First-principles data

Q: What does r²SCAN give for Ag1 Si2 Sr6 (space group No. 71)?
A: The unit cell volume (Z = 4) is 1301 Å³.

Q: What does GGA-PBEsol give for Al2 As1 Sb1 (space group No. 156)?
A: The conventional cell volume is 104.1 Å³, the number of formula units Z is 1 and the volume per atom is 26.01 Å³.

Task: estimate the r²SCAN result for Cr1 Ga1 Ir1 Ru1 (space group No. 160).
Answer: volume of the unit cell (hexagonal axes) 161.5 Å³ and number of atoms in the cell 12

Q: What does r²SCAN+rVV10 give for Ag4 Ba2 Sb3 Sn1 (space group No. 115)?
A: The conventional cell volume is 266.4 Å³ and the number of atoms in the cell is 10.